Computed values

V<sub>7</sub>W<sub>6</sub> (space group R-3m)
functional: r2SCAN meta-GGA
E above hull: 98 meV atom⁻¹
crystal binding energy relative to isolated atoms: 6.17 eV atom⁻¹
DOS at the Fermi level: 0.68 per eV per atom
unrenormalised electronic heat capacity coefficient: 20.9 mJ/(mol K²)
ρ<sub>calc</sub>: 12.86 g/cc
formation enthalpy with spin-orbit coupling: 0.029 eV atom⁻¹

Zn<sub>13</sub>Ga<sub>3</sub> (space group Amm2)
functional: r2SCAN meta-GGA
E above hull: 28 meV atom⁻¹
crystal binding energy relative to isolated atoms: 1.70 eV atom⁻¹
DOS at the Fermi level: 0.25 per eV per atom
unrenormalised electronic heat capacity coefficient: 9.4 mJ/(mol K²)
ρ<sub>calc</sub>: 6.39 g/cc

Na<sub>2</sub>MnOsO<sub>6</sub> (space group I4/m)
functional: r²SCAN+U
E above hull: 52 meV atom⁻¹
DOS at the Fermi level: 0.25 per eV per atom
unrenormalised electronic heat capacity coefficient: 5.9 mJ/(mol K²)
ρ<sub>calc</sub>: 5.89 g/cc
formation enthalpy with spin-orbit coupling: -1.655 eV atom⁻¹

HfMnGa<sub>2</sub> (space group P4/mmm)
functional: r2SCAN meta-GGA
E above hull: 51 meV atom⁻¹
crystal binding energy relative to isolated atoms: 4.20 eV atom⁻¹
DOS at the Fermi level: 0.36 per eV per atom
unrenormalised electronic heat capacity coefficient: 3.40 mJ/(mol K²)
ρ<sub>calc</sub>: 9.44 g/cc
formation enthalpy with spin-orbit coupling: -0.378 eV atom⁻¹